DFT results

crystal, space group, case, theory, remark, result
K2Ca2USe6, C2/m, -, r2SCAN+rVV10, -, density-of-states mass of conduction electrons 31 m0; effective density of states in the conduction band at 300 K 4.4e+21 cm^-3; CB1–CB2 separation 0.27 eV; hole effective mass m_p* 2.7 m0; valence-band density-of-states effective mass 3.3 m0; effective density of states in the valence band at 300 K 1.5e+20 cm^-3
AgMgPt2O6, Cmmm, -, HSE06, -, max. abs. magnetic moment per Ag atom (within atomic spheres) 0.45 μ_B; max. abs. magnetic moment per O atom (within atomic spheres) 0.12 μ_B
"fcc Au(111)/tetragonal Ba2CaWO6(101), fit 3", -, -, r2SCAN+rVV10, -, minimum atom–atom distance between film and substrate 3.00 Å; potential step due to the interface dipole 1.72 eV
ordered PbSe0.5Te0.5, I41/amd, "neutral Se_Pb center, 32-atom supercell", r2SCAN, "doubtful: the moment doesn't fit the electron count, so bands are partly filled on this k-mesh", theoretical gap between the highest occupied and lowest unoccupied levels 0.000 eV
ordered GaP0.75Sb0.25, I-42m, -, r2SCAN, -, formation energy per atom -0.4 eV per atom
CuHg2GaSe4, I-4, -, SevenNet-0 (machine-learned potential), -, formation energy per atom -0.3 eV per atom
Rb2PbO3, Pnma, -, r2SCAN shifted to the HSE06 gap, -, theoretical onset–gap separation (E_onset − E_gap) 0.06 eV; direct-transition absorption onset at α = 10 × 10⁴ cm⁻¹ 3.41 eV; direct contribution to the absorption coefficient at 589 nm 0.00 per μm; η_max of an ideal 0.5 μm thick solar cell (direct transitions only) 6.8 %
PtCOCl2, P42/m, -, r2SCAN+rVV10, -, "m*_h,∥c 1.1 m0"
Y4ZnInAl2, R-3m, -, r2SCAN, -, magnitude of the In quadrupole coupling constant 10.7 MHz; highest zero-field quadrupole resonance frequency of the In nuclei 1.79 MHz; electric field gradient V_zz at Al 0.13 ×10²¹ V/m²; (V_xx − V_yy)/V_zz at the Al site 0.00; magnitude of the Al quadrupole coupling constant 0.467 MHz; highest zero-field quadrupole resonance frequency of the Al nuclei 0.140 MHz
Pd3Pt3Au2, C2/m, -, r2SCAN, -, average net Bader charge per Pd atom 0.11 e; average net Bader charge per Pt atom -0.09 e; average net Bader charge per Au atom -0.03 e
amorphous silicon-tellurium (46 at.% Si and 54 at.% Te), -, -, r2SCAN+rVV10, a learned potential made the glass, volumetric mass density 4.184 g/cm^3; Young's modulus of elasticity 26.403 GPa; mean coordination number 2.920; average nearest-neighbor bond length 2.495 Å; E_form 0.050 eV per atom
Cd6S2SeTe3, P3m1, under biaxial strain of -2.4% in the (10-10) plane, vdW-DF-cx, doubtful: the gap is so narrow that the bands may be crossed or inverted, theoretical electronic band gap 0.0 eV
BaMg2O3, Immm, -, r2SCAN, -, formation energy per atom -2.9 eV per atom
LaPdZnSi2, I-4m2, -, r2SCAN, -, "plasma frequency 4.29 eV; square root of the mean-square Fermi velocity 7.28 ×10⁵ m/s; ρ·λ 20.0 ×10⁻¹⁶ Ω m²; ω_p,min 3.92 eV; ħω_p (max) 4.46 eV; ρ_0λ along the best axis 19.8 ×10⁻¹⁶ Ω m²"
ordered TiSe1.5S0.5, Pm, -, r2SCAN+rVV10, -, average volume per atom 21 Å³ per atom
BiScS2, C2/c, -, r2SCAN+rVV10, -, magnitude of the Sc quadrupole coupling constant 3.86 MHz; highest zero-field quadrupole resonance frequency of the Sc nuclei 0.810 MHz; electric field gradient V_zz at S 5.84 ×10²¹ V/m²; (V_xx − V_yy)/V_zz at the S site 0.03; magnitude of the S quadrupole coupling constant 9.80 MHz; highest zero-field quadrupole resonance frequency of the S nuclei 4.90 MHz